BaGa3Mg [I4mm] by r2SCAN -> unit-cell volume 240.9 Å³, number of atoms in the cell 10
tetragonal PtPb4Se2Te3 [I4mm, No. 107] by PET-OMat-S (machine-learned potential) -> conventional cell volume (Z = 2) 615.5 Å³
tetragonal Ir2LaB2C [I4/mmm, No. 139] by r2SCAN -> volume of the unit cell (12 atoms) 157.5 Å³
orthorhombic Ti5Bi2As2 (titanium bismuth arsenide) [Cmce, No. 64] by r2SCAN -> volume of the unit cell 687.2 Å³, number of formula units Z 4
GeSi7 [R3] by MACE-MPA-0 (machine-learned potential) -> cell volume (hexagonal axes, 24 atoms) 449.9 Å³
TiO2-II [Pbcn, No. 60] by PET-OMat-S (machine-learned potential) -> unit cell volume 126.2 Å³, number of formula units Z 4
blue gold (In2Au) by PBEsol -> unit-cell volume 277.4 Å³, number of atoms in the cell 12
tetragonal CaPbSn2O6 (calcium lead tin oxide) [P4/mmm, No. 123] by SevenNet-0 (machine-learned potential) -> unit cell volume 137.1 Å³, number of formula units Z 1
trigonal CaBaAsP [P3m1, No. 156] by BEEF-vdW -> conventional cell volume 123.4 Å³, number of formula units Z 1
YTa3O9 [P21/m] by HSE06 -> volume of the unit cell 322.1 Å³, number of atoms in the cell 26, volume per atom 12.39 Å³
trigonal ordered Ge0.875Si0.125 [P3m1, No. 156] by PET-OMAD-S (machine-learned potential) -> volume of the conventional unit cell 178.9 Å³, number of atoms in the cell 8
Au2ZrTe3 [P21/m] by r²SCAN+rVV10 -> cell volume V (Z = 2) 329.8 Å³
hexagonal Gd2O3 [P-3m1, No. 164] by r2SCAN -> cell volume V (5 atoms) 71.00 Å³
Fe2B3 [Cmcm] by r2SCAN -> unit cell volume 155.8 Å³, number of atoms in the cell 20, volume per atom 7.790 Å³
trigonal V2TaSiC4 [P3m1, No. 156] by r2SCAN -> cell volume 94.03 Å³, number of formula units Z 1, volume per atom 11.75 Å³
Ni2Cu4Ag4Al5 [I4/mmm] by r2SCAN -> cell volume 409.2 Å³, number of atoms in the cell 30
tetragonal TaNbS5 (tantalum niobium sulfide) [P4/nmm, No. 129] by PBEsol -> volume of the unit cell (Z = 2) 350.4 Å³
GeO2 [C2/c] by rigid-ion Morse (force field) -> conventional cell volume 681.7 Å³, number of formula units Z 16
BaAl2PbO6 [R-3] by r2SCAN -> conventional cell volume (hexagonal axes) 446.2 Å³, number of formula units Z 3
Mg2CuAs2 [P3m1] by PBEsol -> unit cell volume 94.25 Å³, number of formula units Z 1
orthorhombic RbCoO2 (rubidium cobalt oxide) [Cmce, No. 64] by r2SCAN -> unit cell volume 546.9 Å³, number of formula units Z 8
monoclinic CrPO4F [C2/c, No. 15] by r²SCAN+U -> cell volume V 326.8 Å³, number of atoms in the cell 28
trigonal Pb3Nb2ZrO9 (lead niobium zirconium oxide) [P-3m1, No. 164] by r²SCAN+rVV10 -> unit cell volume 203.9 Å³, number of atoms in the cell 15, volume per atom 13.59 Å³
VMn3Te8 [R-3m] by rev-vdW-DF2 -> cell volume V (hexagonal axes, 36 atoms) 927.5 Å³